Simulation summary

Within r²SCAN+U, the nickel oxide Ni9O10 (P-1, #2) (at 300 K) is found to have a phononic part of the thermal conductivity of 12 W m-1 K-1, a lattice contribution to thermal conductivity in the isotopically pure limit of 12 W m-1 K-1, a κ_L at 100 nm grain size of 7.4 W m-1 K-1, a thermal diffusivity due to phonons of 3.5 mm²/s, a ρc_v of 3.48 MJ/(m³ K) and a heat-capacity-weighted anharmonic phonon linewidth as a percentage of frequency of 1.4. Within r2SCAN meta-GGA, Ho2Zn(SO4)2(TeO3)2 (P-1, #2) (at 300 K) is found to have a κ_ph ∥ a of 1.9 W m-1 K-1, a lattice thermal conductivity along [010] of 1.4 W m-1 K-1 and a κ_L,c of 1.4 W m-1 K-1. Within r²SCAN+rVV10, In4SnSe8 (R3m) (at 300 K) is found to have a phononic part of the thermal conductivity of 1.7 W m-1 K-1, a lattice contribution to thermal conductivity in the isotopically pure limit of 1.7 W m-1 K-1, a κ_L at 100 nm grain size of 1.0 W m-1 K-1, a thermal diffusivity due to phonons of 1.1 mm²/s, a ρc_v of 1.48 MJ/(m³ K) and a heat-capacity-weighted anharmonic phonon linewidth as a percentage of frequency of 3.4. B2SeS2 (I41md) (at 300 K) was studied in r2SCAN meta-GGA, where its κ_ph ∥ a equals 16 W m-1 K-1, its lattice thermal conductivity along [010] equals 16 W m-1 K-1 and its κ_L,c equals 17 W m-1 K-1. MnCr2Se6 (C2/m) (at 300 K) was studied in r²SCAN+rVV10 (remark: metallic, and in good metals electrons carry most of the heat; the lattice part leaves out scattering by electrons, so may be too high), where its phononic part of the thermal conductivity equals 6.6 W m-1 K-1, its lattice contribution to thermal conductivity in the isotopically pure limit equals 6.7 W m-1 K-1, its κ_L at 100 nm grain size equals 4.4 W m-1 K-1, its thermal diffusivity due to phonons equals 3.4 mm²/s, its ρc_v equals 1.91 MJ/(m³ K) and its heat-capacity-weighted anharmonic phonon linewidth as a percentage of frequency equals 1.0. the gadolinium tin sulfide Gd2SnS5 (Pbam, #55) (at 600 K) was studied in r2SCAN meta-GGA, where its κ_ph ∥ a equals 1.2 W m-1 K-1, its lattice thermal conductivity along [010] equals 1.6 W m-1 K-1 and its κ_L,c equals 2.3 W m-1 K-1. Within r2SCAN meta-GGA, Ag3NSeO3 (R3c) (at 300 K) is found to have a phononic part of the thermal conductivity of 0.86 W m-1 K-1, a lattice contribution to thermal conductivity in the isotopically pure limit of 0.86 W m-1 K-1, a κ_L at 100 nm grain size of 0.80 W m-1 K-1, a thermal diffusivity due to phonons of 0.38 mm²/s, a ρc_v of 2.25 MJ/(m³ K) and a heat-capacity-weighted anharmonic phonon linewidth as a percentage of frequency of 4.8. Within r2SCAN meta-GGA, NaCrSeS (R3m, #160) (at 300 K) is found to have a phononic part of the thermal conductivity of 6.6 W m-1 K-1, a lattice contribution to thermal conductivity in the isotopically pure limit of 6.8 W m-1 K-1, a κ_L at 100 nm grain size of 5.1 W m-1 K-1, a thermal diffusivity due to phonons of 3.3 mm²/s, a ρc_v of 1.99 MJ/(m³ K) and a heat-capacity-weighted anharmonic phonon linewidth as a percentage of frequency of 1.2.